First-principles data

[r2SCAN + SOC] Ru3Nb2Ge2 [R3m] (remark: The undoped crystal's own electrons and holes change the coefficient by 10 μV/K or more up to 10¹⁸ per cm³ at 300 K, up to 10¹⁹ at 600 K and up to 10²⁰ at 900 K, and the second set's often at heavier doping and lower temperature too. Those values, of which some even have their sign reversed, hang on the gap, and on giving electrons and holes the same relaxation time. HSE06 gives these bands a gap of 0.69 eV): S_undoped(300 K) with DOS scattering = -313 uV/K, S_undoped(600 K) with DOS scattering = -219 uV/K, S_undoped(900 K) with DOS scattering = -172 uV/K